Computed values

We ran r2SCAN+rVV10 on a-Ta$_{0.58}$Pb$_{0.42}$O$_{1.87}$ (remark: a learned potential made the glass) and found that its electronic dielectric constant is 4.50 and its static dielectric constant is 24.3.
When a-Si$_{0.51}$Ca$_{0.22}$B$_{0.14}$Al$_{0.13}$O$_{1.65}$ is calculated with r2SCAN+rVV10 (remark: a learned potential made the glass), the electronic dielectric constant is 2.38 and the static dielectric constant is 6.09.
We ran r2SCAN+rVV10 on a-Ge$_{0.27}$Sb$_{0.1}$Te$_{0.29}$Se$_{0.34}$ (remark: a learned potential made the glass) and found that its electronic dielectric constant is 11.6 and its static dielectric constant is 20.8.
When amorphous silicon boron oxynitride (B/(Si+B) = 0.1, N/(N+O) = 0.05) is calculated with r2SCAN+rVV10 (remark: a learned potential made the glass), the electronic dielectric constant is 2.23 and the static dielectric constant is 4.09.
We ran r2SCAN+rVV10 on a-Sn$_{0.67}$In$_{0.24}$Zn$_{0.09}$O$_{x}$ (remark: a learned potential made the glass) and found that its electronic dielectric constant is 4.36 and its static dielectric constant is 16.5.
When a-Si$_{0.3}$N$_{0.25}$O$_{0.1}$H$_{0.35}$ (2.206 g/cc) is calculated with r2SCAN+rVV10 (remark: a learned potential made the glass), the electronic dielectric constant is 3.34 and the static dielectric constant is 5.81.
We ran r2SCAN+rVV10 on a-Nb$_{0.58}$Si$_{0.35}$Ti$_{0.07}$O$_{2.29}$ (remark: a learned potential made the glass) and found that its electronic dielectric constant is 3.56 and its static dielectric constant is 14.2.
When a-In$_{0.51}$Ge$_{0.26}$Si$_{0.23}$O$_{1.75}$ is calculated with r2SCAN+rVV10 (remark: a learned potential made the glass), the electronic dielectric constant is 3.41 and the static dielectric constant is 11.7.
When a-Hf$_{0.4}$Zr$_{0.35}$Al$_{0.25}$O$_{1.88}$ is calculated with r2SCAN+rVV10 (remark: a learned potential made the glass), the electronic dielectric constant is 4.15 and the static dielectric constant is 18.0.
When a-Ga$_{0.95}$Zn$_{0.05}$O$_{1.48}$ is calculated with r2SCAN+rVV10 (remark: a learned potential made the glass), the electronic dielectric constant is 3.62 and the static dielectric constant is 12.6.
When amorphous Sn53Ga38Zn9 oxide is calculated with r2SCAN+rVV10 (remark: a learned potential made the glass), the electronic dielectric constant is 4.15 and the static dielectric constant is 13.6.
When a-Si$_{0.73}$Ge$_{0.27}$O$_{2}$ is calculated with r2SCAN+rVV10 (remark: a learned potential made the glass; the cells have voids), the electronic dielectric constant is 2.22 and the static dielectric constant is 4.10.
We ran r2SCAN+rVV10 on amorphous aluminum hafnium oxynitride (Hf/(Al+Hf) = 0.44, N/(N+O) = 0.05) (remark: a learned potential made the glass) and found that its electronic dielectric constant is 3.70 and its static dielectric constant is 13.6.
When a-In$_{0.38}$Al$_{0.29}$Sn$_{0.17}$Ga$_{0.16}$O$_{1.58}$ is calculated with r2SCAN+rVV10 (remark: a learned potential made the glass), the electronic dielectric constant is 3.84 and the static dielectric constant is 13.8.
We ran r2SCAN+rVV10 on amorphous Si38Ba28Pb22Te12 oxide (remark: a learned potential made the glass) and found that its electronic dielectric constant is 3.33 and its static dielectric constant is 13.0.
We ran r2SCAN+rVV10 on amorphous hafnium silicon oxynitride (Si/(Hf+Si) = 0.09, N/(N+O) = 0.22) (remark: a learned potential made the glass) and found that its electronic dielectric constant is 4.79 and its static dielectric constant is 21.0.